DFT results

HSE06 + SOC run on Al4GaAgS8 (space group P-42m), conduction electrons finished: highest power factor over relaxation time (300 K) = 11 ×10¹⁰ W/(m K² s), highest power factor over relaxation time (600 K) = 34 ×10¹⁰ W/(m K² s), highest power factor over relaxation time (900 K) = 58 ×10¹⁰ W/(m K² s)
r2SCAN + SOC run on Ba5Sb2O2 (space group P4/mmm), conduction electrons (remark: The undoped crystal's own electrons and holes change the coefficient by 10 μV/K or more up to 10¹⁸ per cm³ at 600 K and up to 10¹⁹ at 900 K, and the second set's often at heavier doping and lower temperature too. Those values hang on the gap, and on giving electrons and holes the same relaxation time. r2SCAN usually makes a gap too narrow. HSE06 gives these bands a gap of 0.68 eV) finished: highest power factor over relaxation time (300 K) = 2.4 ×10¹⁰ W/(m K² s), highest power factor over relaxation time (600 K) = 6.6 ×10¹⁰ W/(m K² s), highest power factor over relaxation time (900 K) = 12 ×10¹⁰ W/(m K² s)
HSE run on neodymium oxysulfide (Nd2O2S) (space group P-3m1), mobile holes (h⁺) finished: highest power factor over relaxation time (300 K) = 14 ×10¹⁰ W/(m K² s), highest power factor over relaxation time (600 K) = 31 ×10¹⁰ W/(m K² s), highest power factor over relaxation time (900 K) = 45 ×10¹⁰ W/(m K² s)
HSE06 + SOC run on AlHg2CuTe4 (space group Pmn21), conduction electrons finished: highest power factor over relaxation time (300 K) = 3.2 ×10¹⁰ W/(m K² s), highest power factor over relaxation time (600 K) = 12 ×10¹⁰ W/(m K² s), highest power factor over relaxation time (900 K) = 24 ×10¹⁰ W/(m K² s)
r2SCAN + SOC run on SnCdNa2S4 (space group I-4), conduction electrons finished: highest power factor over relaxation time (300 K) = 2.3 ×10¹⁰ W/(m K² s), highest power factor over relaxation time (600 K) = 6.0 ×10¹⁰ W/(m K² s), highest power factor over relaxation time (900 K) = 10 ×10¹⁰ W/(m K² s)
HSE06 + SOC run on Bi3ScO6 (space group R-3), electrons finished: highest power factor over relaxation time (300 K) = 6.7 ×10¹⁰ W/(m K² s), highest power factor over relaxation time (600 K) = 14 ×10¹⁰ W/(m K² s), highest power factor over relaxation time (900 K) = 19 ×10¹⁰ W/(m K² s)
HSE06 + SOC run on rock-salt cesium bromide (space group Fm-3m), conduction electrons finished: highest power factor over relaxation time (with a coefficient of at least 100 microvolt per K, 900 K) = 14 ×10¹⁰ W/(m K² s)
r2SCAN + SOC run on AgCdInS3 (space group Cm), holes (remark: The undoped crystal's own electrons and holes change the coefficient by 10 μV/K or more up to 10¹⁸ per cm³ at 600 K and up to 10¹⁹ at 900 K, and the second set's often at heavier doping and lower temperature too. Those values, of which some even have their sign reversed, hang on the gap, and on giving electrons and holes the same relaxation time. r2SCAN usually makes a gap too narrow. HSE06 gives these bands a gap of 1.25 eV) finished: highest power factor over relaxation time (300 K) = 13 ×10¹⁰ W/(m K² s), highest power factor over relaxation time (600 K) = 23 ×10¹⁰ W/(m K² s), highest power factor over relaxation time (900 K) = 31 ×10¹⁰ W/(m K² s)
HSE06 + SOC run on BaCO3 (space group R3m), electrons finished: highest power factor over relaxation time (300 K) = 6.8 ×10¹⁰ W/(m K² s), highest power factor over relaxation time (600 K) = 15 ×10¹⁰ W/(m K² s), highest power factor over relaxation time (900 K) = 25 ×10¹⁰ W/(m K² s)
HSE06 + SOC run on Na3TaF8 (space group C2/c), electrons (remark: The electrons are so heavy that they may hop rather than move in bands, which the calculation assumes) finished: highest power factor over relaxation time (300 K) = 4.2 ×10¹⁰ W/(m K² s), highest power factor over relaxation time (600 K) = 3.3 ×10¹⁰ W/(m K² s), highest power factor over relaxation time (900 K) = 2.5 ×10¹⁰ W/(m K² s)
r2SCAN + SOC run on ordered Mg0.5Zn0.5Se0.5S0.5 (space group R3m), mobile holes (h⁺) finished: highest power factor over relaxation time (with a coefficient of at least 100 microvolt per K, 600 K) = 19 ×10¹⁰ W/(m K² s)